Calculated properties

r²SCAN run on Ba2Pt4Sn3As in P-4m2 finished: distance to the convex hull = 69 meV per atom, cohesive energy of the solid = 4.78 eV/atom, N(EF) = 0.50 per eV per atom, unrenormalised electronic heat capacity coefficient = 11.9 mJ/(mol K²), ρ_calc = 10.44 g cm⁻³, formation energy per atom including spin-orbit coupling = -0.805 eV/atom
r2SCAN+rVV10, harmonic, at constant volume run on monoclinic AgCo2Se4 in C2/m finished: harmonic vibrational heat capacity at 298 K calculated with r2SCAN = 162.4 J/(mol K)
PBEsol+DMFT run on (1 0 0)-oriented tetragonal MgNiPt2 surface in I4/mmm, slab thickness = 3.9 Å finished: Sommerfeld constant = 13.912 mJ/(mol K²)
PBEsol+DMFT run on TiMnPdCd in Pmmm finished: Sommerfeld constant = 44.72 mJ/(mol K²)
r²SCAN run on tetragonal Ge3Mo5 in I4/mcm finished: entropy of lattice vibrations at 50 K = 15.2 J/(mol K), entropy of lattice vibrations at 100 K = 68.8 J/(mol K), entropy of lattice vibrations at 200 K = 170.4 J/(mol K), entropy of lattice vibrations at 298 K = 241.6 J/(mol K), entropy of lattice vibrations at 600 K = 376.0 J/(mol K), entropy of lattice vibrations at 1000 K = 476.8 J/(mol K)
r²SCAN run on cubic Bi7C12Fe8La21 in Fm-3m finished: distance to the convex hull = 0.0 meV per atom, cohesive energy of the solid = 5.35 eV/atom, N(EF) = 0.47 per eV per atom, unrenormalised electronic heat capacity coefficient = 53.3 mJ/(mol K²), ρ_calc = 7.16 g cm⁻³, formation energy per atom including spin-orbit coupling = -0.606 eV/atom
PBEsol+DMFT run on orthorhombic Al2Co6Hf3In in Immm finished: Sommerfeld constant = 75.43 mJ/(mol K²)
PBEsol+DMFT run on hexagonal Ag3Ni2Y3 in P-62m, -2% (0001) biaxial strain finished: Sommerfeld constant = 12.232 mJ/(mol K²)
r2SCAN+rVV10 run on Ba4CaSe5 in R-3m finished: entropy of lattice vibrations at 50 K = 65 J/(mol K), entropy of lattice vibrations at 100 K = 181 J/(mol K), entropy of lattice vibrations at 200 K = 336 J/(mol K), entropy of lattice vibrations at 298 K = 432 J/(mol K), entropy of lattice vibrations at 600 K = 604 J/(mol K), entropy of lattice vibrations at 1000 K = 731 J/(mol K)
r²SCAN run on tetragonal F8Li2PuYb in I-4 finished: distance to the convex hull = 0.0 meV per atom, cohesive energy of the solid = 5.13 eV/atom, N(EF) = 0.91 per eV per atom, unrenormalised electronic heat capacity coefficient = 25.7 mJ/(mol K²), ρ_calc = 6.52 g cm⁻³, formation energy per atom including spin-orbit coupling = -3.848 eV/atom
r²SCAN run on Cu10Sn3 with 2/20 substitution of Cu atoms by Zn and 2/6 substitution of Sn atoms by In finished: volumetric change from elements to compound = -8.16 %, ΔHf = -0.0161 eV/atom, E_hull (compound itself excluded from the hull) = 0.026 eV/atom
r²SCAN run on hexagonal As2RhSc2 in P63/mmc finished: distance to the convex hull = 105 meV per atom, cohesive energy of the solid = 5.11 eV/atom, N(EF) = 0.25 per eV per atom, unrenormalised electronic heat capacity coefficient = 2.95 mJ/(mol K²), ρ_calc = 6.25 g cm⁻³